Within DFT (r2SCAN), Pb₃SSe₂ in C2/m is found to have a cell volume V (Z = 2) of 342.2 Å³. Within rev-vdW-DF2, TiZrTe₄Br₄ in C2 is found to have a cell volume V of 608.0 Å³ and a number of formula units Z of 2. Within HSE03, In₂ZnTi in P4/mmm is found to have a cell volume V of 74.86 Å³, a number of formula units Z of 1 and a volume per atom of 18.71 Å³. InRu₃Sc₂ in Cmmm was studied in DFT (PBEsol), where its cell volume V (Z = 2) equals 191.5 Å³. CSi₃ in P6̄m2 was studied in hybrid DFT (HSE06), where its cell volume V equals 117.7 Å³, its number of atoms in the cell equals 8 and its volume per atom equals 14.71 Å³. Within DFT (r2SCAN), CaSrF₄ in R3̄m is found to have a cell volume V (hexagonal axes) of 266.2 Å³ and a number of formula units Z of 3. Within hybrid DFT (HSE06), InP in P42/mnm is found to have a cell volume V (8 atoms) of 216.7 Å³. Within rev-vdW-DF2, ordered ZnS₀.₅Se₀.₅ in Amm2 is found to have a cell volume V of 160.3 Å³, a number of atoms in the cell of 8 and a volume per atom of 20.04 Å³. Within AM05, cubic calcium titanium trioxide in Pm3̄m is found to have a cell volume V (5 atoms) of 57.11 Å³ and a volume per atom of 11.42 Å³. Within SevenNet-l3i5 (machine-learned potential), Ni₈VTi in Pmmm is found to have a cell volume V (Z = 1) of 114.5 Å³. Within DFT-LDA, Ag₂CaS₂ in P3̄m1 is found to have a cell volume V (Z = 1) of 96.63 Å³. Within DFT (r2SCAN), Sc₆SbS₄ in Cmcm is found to have a cell volume V of 852.7 Å³ and a number of atoms in the cell of 44. Within DFT (r2SCAN), Al₃AgCa₄ in Pmm2 is found to have a cell volume V (8 atoms) of 221.5 Å³ and a volume per atom of 27.69 Å³. SnRh₂Ca₆ in Immm was studied in DFT (r2SCAN), where its cell volume V (Z = 4) equals 1004 Å³ and its volume per atom equals 27.88 Å³. Within r²SCAN+rVV10, Ru₂AuAgSe₅ in Pca2₁ is found to have a cell volume V (Z = 8) of 1320 Å³. fluorite-type SrCl2 in Fm-3m was studied in DFT (r2SCAN), where its cell volume V (Z = 4) equals 342.2 Å³. Within MACE-MPA-0 (machine-learned potential), In₂GaZnAu₄Sr₂ in C222 is found to have a cell volume V of 479.0 Å³ and a number of atoms in the cell of 20. SnHfC₂ in Cm was studied in DFT (PBE), where its cell volume V equals 389.4 Å³ and its number of atoms in the cell equals 24. RhMnHfGe in F4̄3m was studied in hybrid DFT (HSE06), where its cell volume V (16 atoms) equals 230.6 Å³. Hf₂LiNa₃O₆ in C2/m was studied in DFT (r2SCAN), where its cell volume V (24 atoms) equals 281.5 Å³. Within DFT (r2SCAN), Ag₄Sr₂Te₃S in Amm2 is found to have a cell volume V of 533.2 Å³ and a number of formula units Z of 2. Within DFT (r2SCAN), In₂GeTe in I4̄2d is found to have a cell volume V (Z = 4) of 523.8 Å³ and a volume per atom of 32.74 Å³. orthorhombic silicon(IV) sulfide was studied in r²SCAN+D3(BJ), where its cell volume V equals 291.3 Å³, its number of formula units Z equals 4 and its volume per atom equals 24.27 Å³. Ir₄RuMn in P2/m was studied in PET-OMat-S (machine-learned potential), where its cell volume V (6 atoms) equals 84.32 Å³.